Calculated properties

Compound	Symmetry	Method	Bulk elastic modulus [GPa]
MoLaO$_4$Br	#7	r²SCAN	70
La3Cu3Al8	Immm	r²SCAN	77